Simulation summary

DFT-PBEsol run on InAlSb2 (P-6m2, hexagonal) finished: unit-cell volume = 123.0 Å³, number of formula units Z = 1, volume per atom = 30.74 Å³